Computed values

Crystal	Space group	Method	Bulk modulus B [GPa]
IrV₆Ge	Pm3̄	r2SCAN meta-GGA	224